r2SCAN+rVV10 run on palladium iodate (space group #61) finished: E_exfol = 49.5 meV/Å², exfoliation energy per unit area without the van der Waals term = 28.9 meV/Å²
r²SCAN run on IrPd4Zn5 (space group #123) finished: mean net atomic charge of Ir from Bader analysis = -0.73 e, mean net atomic charge of Pd from Bader analysis = -0.46 e, mean net atomic charge of Zn from Bader analysis = 0.51 e
HSE06 run on Ag2YGaGeO6 (space group C2), at 3 GPa finished: largest Ge–ligand distance in the first coordination shell = 1.949 Å, dilatation ΔV/V = -3.149 %
r²SCAN run on IrSbTe (space group #198), calculated at 600 K finished: phonon frequency below which 50% of the heat is carried = 65 cm-1, phonon frequency below which 90% of the heat is carried = 129 cm-1
HSE06 run on La5RhTe4 (space group #139) finished: theoretical E_gap = 0.0 eV
PBEsol run on BaCaBeSb2 (space group Cmc21), at 0.5 GPa finished: lowest q = 0 optical phonon frequency ν_opt (minus sign if imaginary) = 54.01 cm-1
G₀W₀@r2SCAN run on ScSeS (space group C2/m) finished: theoretical G0W0 band gap = 2.01 eV
r²SCAN run on AgSeF6 (space group #149) finished: K0 = 31 GPa
HSE06 run on alpha-quartz silica, pair made of a substitutional N impurity at the O site and a Na interstitial (remark: the host may rearrange around N_O–Na_i(-2); some electrons of N_O–Na_i(-2) may be the host's own) finished: (0/2-) transition level above the valence band = 7.51 eV, (0/2-) transition level below the conduction band = 0.27 eV
HSE06 run on K3LiNiO4 (space group #15) finished: maximum absolute local magnetic moment on Ni (atomic-sphere integration) = 1.11 μB, maximum absolute local magnetic moment on O (atomic-sphere integration) = 0.20 μB
HSE06 run on tin disulfide (space group #166), substitutional Nb impurity at the Sn site, Wyckoff position 6c at (0, 0, 0.44) finished: (+/0) donor level above the valence band = 1.08 eV, (+/0) donor level below the conduction band = 1.19 eV
r2SCAN + SOC run on As2Te3O11 (space group #2), electron carriers finished: Seebeck coefficient S at T = 900 K and doping concentration 1e+18 cm⁻³ = -685 μV K⁻¹, Seebeck coefficient S at T = 900 K and doping concentration 1e+19 cm⁻³ = -487 μV K⁻¹, Seebeck coefficient S at T = 900 K and doping concentration 1e+20 cm⁻³ = -291 μV K⁻¹, Seebeck coefficient S at T = 900 K and doping concentration 1e+21 cm⁻³ = -123 μV K⁻¹
r²SCAN run on Ti4Co5Ni (space group #123) finished: Co–Ni nearest-neighbor distance = 2.48 Å, Ti–Co nearest-neighbor distance = 2.52 Å
r2SCAN+rVV10 with HSE06 band edges run on barium chloride (001) on gallium arsenide (111)B finished: valence band offset (film relative to the substrate) = -3.57 eV, conduction band offset (film relative to the substrate) = 1.38 eV
r²SCAN run on B1 thorium monoarsenide finished: dimensionless electron–phonon coupling (EPC) strength λ = 0.40, relative contribution of the three lowest phonon branches to λ = 75 %, superconducting transition temperature = 0.23 K, anisotropic superconducting transition temperature = 0.33 K, McMillan superconducting critical temperature = 0.27 K, Allen–Dynes Tc = 0.27 K
r2SCAN+rVV10 run on Ba2AgZn3Sb4 (space group P-4m2) finished: average QTAIM atomic volume of Ba = 27.4 Å^3, average QTAIM atomic volume of Ag = 22.7 Å^3, average QTAIM atomic volume of Zn = 17.7 Å^3, average QTAIM atomic volume of Sb = 32.9 Å^3
r2SCAN+rVV10 run on CuCoIn2Se5 (space group #63) finished: formation enthalpy = -0.4 eV per atom
optB86b-vdW+U run on YCuOSe (space group #129) finished: theoretical max. energy gap near EF = 1.740 eV, theoretical energy gap between occupied and unoccupied states = 1.740 eV; vs experiment: optical gap 2.58 eV (polycrystal, bulk)
r2SCAN+rVV10 run on Cmcm Pd3S(111) on P-6m2 WC(10-11), fit 2 finished: work of separation per unit area = 4.57 J/m^2, smallest cross-interface atomic separation = 2.08 Å, Φ(film) − Φ(substrate) = 0.469 eV
r²SCAN run on Mn4CoIrSi2 (space group #115) finished: Fermi-level density of states = 0.56 per eV per atom
r²SCAN run on Ni3PtSi4 (space group #25) finished: PDOS(EF) of nickel 3d orbitals per eV per atom of Ni = 0.27, PDOS(EF) of platinum 5d orbitals per eV per atom of Pt = 0.18, PDOS(EF) of silicon 3p orbitals per eV per atom of Si = 0.17
r²SCAN run on Mg5Ag4In (space group P4/mmm) finished: bare Drude plasma energy = 7.41 eV, smallest principal value of unscreened ħω_p = 6.69 eV, ħω of the lowest plasmon = 8.87 eV, −ε′/ε″ (633 nm) = 1.5, total solar absorptance of an opaque surface = 16 %, visible light transmittance of a 10 nm film = 23 %
r²SCAN run on HfGeS (space group #139) finished: bare Drude plasma energy = 5.19 eV, smallest principal value of unscreened ħω_p = 1.72 eV, ħω of the lowest plasmon = 20.02 eV, total solar absorptance of an opaque surface = 49 %, visible light transmittance of a 10 nm film = 36 %, hyperbolic window width = 0.92 eV
r2SCAN+rVV10 run on BaAuI6 (space group P-1) finished: density of states at the Fermi level with spin-orbit coupling = 0.15 per eV per atom